r2SCAN meta-GGA predicts that a (001)-oriented surface of ordered W0.75Mo0.25 [Immm] (WMo termination above 2 W) has a WF of 4.70 eV.
DFT-LDA gives a (001)-oriented surface of WPd4 [I4/m] (3.8 Å film) a WF of 5.41 eV.
r2SCAN meta-GGA gives a (0001)-oriented surface of Y3Mg3PdGa2 [P-62m] (Mg3Ga2 termination above Y3Pd) a WF of 3.54 eV.
DFT-LDA predicts that an isolated sheet of Hf2TiSe4Te2 (remark: doubtful) has a WF of 5.33 eV.
r2SCAN+rVV10 predicts that the (311) surface of HfZrTc2 [Fm-3m] has a WF of 3.66 eV.
r2SCAN+SOC gives a (110)-oriented surface of Ir5Pt [P4/mmm] (7.7 Å film) a WF of 5.62 eV.
r2SCAN meta-GGA predicts that a (110)-oriented surface of A15 Ta3Sn (Ta termination above Ta and Ta) has a WF of 3.58 eV.
optB88-vdW gives a (110)-oriented surface of RhPt2Al3 [P4/mmm] (6.2 Å film) a WF of 4.83 eV.
r2SCAN meta-GGA predicts that a (100)-oriented surface of V6GeSb [Pm-3] (half a layer of V termination above V2Ge) has a WF of 3.96 eV.
r2SCAN meta-GGA predicts that a (100)-oriented surface of A15 Zr3Au (Zr termination above Zr2Au) has a WF of 3.30 eV.
r2SCAN meta-GGA gives the (100) surface of HfFeNiSi2 [I-4m2] (3.7 Å film) a WF of 4.33 eV.
r2SCAN meta-GGA gives a (11-1)-oriented surface of Ti5Te8 [C2/m] a WF of 4.56 eV.
r2SCAN meta-GGA predicts that the (001) surface of SmRhSi3 [I4mm] (ending in Sm over Si) has a WF of 2.77 eV.
r2SCAN meta-GGA gives a (11-20)-oriented surface of YbPdPb [P-62m] (Pb termination above 2 Yb) a WF of 3.29 eV.
r2SCAN meta-GGA gives a (01-12)-oriented surface of shandite-type Co3InSnS2 (S termination above 2 Co) a WF of 5.28 eV.
DFT (PBEsol) gives a (11-20)-oriented surface of VSnO2 [R-3m] (7.6 Å film) (remark: doubtful: the cells may be in different spin or electronic states, so their differences needn't come from the stated change) a WF of 3.65 eV.